1. delta1-lithium zinc phosphate: r2SCAN (remark: signs depend on the cell's orientation) optical-phonon contribution to the Pockels tensor element r23 -0.58 pm/V, optical-phonon contribution to the Pockels tensor element r51 0.52 pm/V, optical-phonon contribution to the Pockels tensor element r42 -0.40 pm/V, optical-phonon contribution to the Pockels tensor element r13 0.44 pm/V, optical-phonon contribution to the Pockels tensor element r33 -0.03 pm/V
2. D019 MoRh3 [P6_3/mmc, no. 194]: r2SCAN mean phonon frequency ⟨ω⟩ for Mo atoms 183 1/cm, mean phonon frequency ⟨ω⟩ for Rh atoms 180 1/cm
3. monoclinic TbSb3S6 [P2_1/m, no. 11]: r2SCAN+rVV10 m_e* 0.59 m_0
4. Ca3Ni7SiGe [R-3m], R-3m order with 0% unlike pairs: HSE06 (remark: doubtful: it includes the strain energy of another functional's geometry) ΔH_f -0.3 eV/atom
5. orthorhombic BaB2O4 (barium borate) [Imma, no. 74]: r2SCAN shifted to the HSE06 gap E_onset (direct absorption, α = 1/μm) 7.50 eV, calculated absorption onset energy minus bandgap 0.66 eV, E_onset (direct absorption, α = 10/μm) 7.81 eV, α_dir(589 nm) 0.00 per μm, maximum theoretical PV efficiency for a 0.5-micrometer-thick absorber (direct absorption only) 0.0 %
6. triclinic C15H18N2O2 [P-1, no. 2]: r2SCAN+rVV10 number of electrons in occupied 2p states per C atom 2.8, band center ε_2p − E_VBM of occupied C states -4.65 eV, number of electrons in occupied 1s states per H atom 0.6, band center ε_1s − E_VBM of occupied H states -5.53 eV, number of electrons in occupied 2p states per O atom 4.7, band center ε_2p − E_VBM of occupied O states -2.84 eV
7. orthorhombic YMg6Zn6 [Immm, no. 71]: r2SCAN density of states at the Fermi level 0.24 per eV per atom
8. tetragonal TiAl3 (001)/cubic Au (111) stack, lattice match 2: r2SCAN+rVV10 work of separation 3.40 J/m^2, minimum atom–atom distance between film and substrate 2.67 angstrom, Φ(film) − Φ(substrate) -0.886 eV
9. orthorhombic Te2SeO7 [Pmn2_1, no. 31], N-for-O substitution (NO), site multiplicity 4, Wyckoff letter b, coordinates 0.16, 0.43, 0.24: r2SCAN+rVV10 with HSE06 band edges transition level ε(3+/2+) measured from the VBM 0.90 eV, transition level ε(3+/2+) measured down from the CBM 3.65 eV
10. hexagonal HoCuAl [P-62m, no. 189]: r2SCAN maximum ρλ over the transport axes 17.0 ×10⁻¹⁶ Ω m²
11. orthorhombic Ir2PtNi [Cmcm, no. 63]: MACE-MPA-0 (machine-learned potential) θ_D^el 352.3 K
12. tetragonal CrZn3 [I4/mmm, no. 139], ↑↓↑↓ spin stacking of (110) planes: HSE06 (remark: doubtful: it includes the strain energy of another functional's geometry) total energy with respect to the ferromagnetically initialized calculation 22.54 meV per Cr atom
13. orthorhombic TbCd3 [Cmcm, no. 63]: r2SCAN (remark: metallic, and in good metals electrons carry most of the heat) Pugh's ductility index (B/G) 2.61, longitudinal sound velocity 3.30 km/s, v_t 1.66 km/s, mean sound speed 1.86 km/s, characteristic Debye temperature Θ 194 K, κ_ph,min 0.45 W/(m·K)
14. SrGa5 [P6/mmm], (11-20) surface, 9.1 Å film: HSE06 calculated electronic band gap 0.0 eV
15. triclinic Ga3OCl5 [P-1, no. 2]: HSE06 calculated electronic band gap 4.8 eV
16. Mg5Sc3 [I4/mmm]: PBEsol min. optical phonon freq. at Γ (imag. as negative) 123.5 1/cm, basal-plane ρ_e-ph at room temperature 40.29 uOhm cm, phonon resistivity ρ_ph parallel to c at room temperature 27.36 uOhm cm, electron-phonon coupling constant λ 0.270, electronic mean free path at room temperature 5.719 nm